First-principles data

## Ag4CdSi2Te7 (space group C2), temperature: 600, bands: hse06, carriers: holes, doping: 19
AMSET without the carriers' screening of phonons (r2SCAN's bands fitted to HSE06's, with spin-orbit coupling) results
AMSET-predicted Seebeck coefficient α at nh = 10¹⁹ cm⁻³ and T = 600 K: 333 uV/K
maximum p-type power factor at 600 K from AMSET: 10.5 μW/(cm K²)
doping-optimised p-type AMSET power factor along the most favourable axis at 600 K: 13.4 μW/(cm K²)
p-type power factor anisotropy at 600 K (AMSET, best-axis peak over worst-axis value at the same doping): 2.0
p-type zT_max at 600 K for an assumed κ_lat: 0.45